Computed values

tetragonal SmRuGe (P4/nmm)
functional: PBEsol+DMFT
Sommerfeld coefficient: 5.859 mJ/(mol K²)